Simulation summary

Calculations on MgScRhO4 in Imma with r²SCAN yield a splitting of the top two valence bands of 0.17 eV.
With r²SCAN, we obtain for Sr₃AlO₄F in I4/mcm a splitting of the top two valence bands of 0.00 eV.